Within hybrid DFT (HSE06), Zn₄As₇P in P1 (remark: doubtful: it includes the strain energy of another functional's geometry) is found to have an energy of mixing ΔE_mix (reference states: ZnP₂ and ZnAs₂, both in space group Pna21) of 8.127 meV per atom.